Calculated properties

[r2SCAN] Cu2AlS3 in Imm2: ħω_max = 56 meV
[r2SCAN] ScAg2In in Fm-3m: ħω_max = 26 meV
[PBEsol+SOC] L21 Cu2HfAl: ħω_max = 36 meV